| Compound | Space group | Functional | Unit cell volume (16 atoms) [Å³] |
|---|---|---|---|
| Li3TcO4 | Pmmn, #59 | r²SCAN | 162.1 |